Calculated properties

- Mn2Si2Yb (I4/mmm, No. 139): r2SCAN maximum spin moment within an atomic sphere 3.28 Bohr magnetons
- ClO2U (Cmcm, No. 63): r2SCAN+rVV10 maximum spin moment within an atomic sphere 0.86 Bohr magnetons
- CoRh4Ru (Pmmm, No. 47): r2SCAN maximum spin moment within an atomic sphere 2.16 Bohr magnetons
- CrCsSe4Sn (Pm, No. 6): r2SCAN+rVV10 maximum spin moment within an atomic sphere 2.91 Bohr magnetons
- Bi2MnO8Pt (Cmmm, No. 65): r2SCAN maximum spin moment within an atomic sphere 2.94 Bohr magnetons
- Nb2FeAu (P4/mmm): r2SCAN maximum spin moment within an atomic sphere 2.10 Bohr magnetons
- Co5SnY12 (Immm, No. 71): r2SCAN maximum spin moment within an atomic sphere 1.51 Bohr magnetons
- CoIr3 (C2/m): r2SCAN maximum spin moment within an atomic sphere 1.96 Bohr magnetons
- SrMn2B6 (Immm): r2SCAN maximum spin moment within an atomic sphere 2.28 Bohr magnetons
- O3OsSr (C2/m, No. 12): r2SCAN maximum spin moment within an atomic sphere 0.48 Bohr magnetons
- Fe3La2Si5 (Ibam, No. 72): r2SCAN maximum spin moment within an atomic sphere 2.32 Bohr magnetons, min E(other magnetic orders) − min E(altermagnetic orders) -115 meV per magnetic atom
- FeNb4S8 (C2/m, No. 12): r2SCAN+rVV10 maximum spin moment within an atomic sphere 3.07 Bohr magnetons
- Fe2Li3O6 (C2/m, No. 12): r2SCAN+U maximum spin moment within an atomic sphere 3.06 Bohr magnetons
- I8Na6V (Fm-3m, No. 225): r2SCAN+U+rVV10 maximum spin moment within an atomic sphere 2.73 Bohr magnetons
- O24P6Ti5V (P1, No. 1): r2SCAN+U maximum spin moment within an atomic sphere 1.50 Bohr magnetons
- BaCr2FeO8 (P-1, No. 2): r2SCAN+U maximum spin moment within an atomic sphere 3.46 Bohr magnetons
- Br2Cl2Np (Cmmm, No. 65): r2SCAN+rVV10 maximum spin moment within an atomic sphere 2.94 Bohr magnetons
- MnAl5 (P6322): r2SCAN maximum spin moment within an atomic sphere 2.98 Bohr magnetons, min E(other magnetic orders) − min E(altermagnetic orders) -54 meV per magnetic atom
- O12Sr4Ti3V (I4/mmm, No. 139): r2SCAN+U maximum spin moment within an atomic sphere 0.77 Bohr magnetons
- MoSb4V (Cm, No. 8): r2SCAN maximum spin moment within an atomic sphere 1.26 Bohr magnetons
- CoF6Mg (R-3, No. 148): r2SCAN+U maximum spin moment within an atomic sphere 0.88 Bohr magnetons
- GdPS4 (I41/acd, No. 142): r2SCAN maximum spin moment within an atomic sphere 6.99 Bohr magnetons, min E(other magnetic orders) − min E(altermagnetic orders) -0.7 meV per magnetic atom
- Tl3Bi2CrS6 (C2/m): r2SCAN+rVV10 maximum spin moment within an atomic sphere 2.77 Bohr magnetons
- CoO4RbSr2 (Cmcm, No. 63): r2SCAN+U maximum spin moment within an atomic sphere 2.72 Bohr magnetons